Simulation summary

Within r2SCAN, Cu3Pt3Ni2 in Immm is found to have a bulk modulus of 209 GPa. Within r2SCAN, Ta2Nb3O12 in Pbcn is found to have a bulk modulus of 70 GPa. cubic K3Sb in Fm-3m was studied in r2SCAN+rVV10, where its bulk modulus equals 16 GPa. Within r2SCAN, Pt4Rh3Mn2 in C2/m is found to have a bulk modulus of 224 GPa. In9HfLa2 in P4/mmm was studied in r2SCAN, where its bulk modulus equals 61 GPa. Cu2BeSnSe4 in I-4 was studied in r2SCAN, where its bulk modulus equals 68 GPa. Within r2SCAN+U, MnO in Pca21 is found to have a bulk modulus of 113 GPa. Measurements on MnO (cubic, Fm-3m) find a bulk modulus of 154 GPa (polycrystal, 293 K). Within HSE06, V2TiSiC4 in P3m1 is found to have a bulk modulus of 212 GPa.